Simulation summary

| crystal | symmetry | functional | calculated bandgap [eV] |
|---|---|---|---|
| monoclinic Sr2InSn2 | C2/m | hybrid DFT (HSE06) | 0.00 |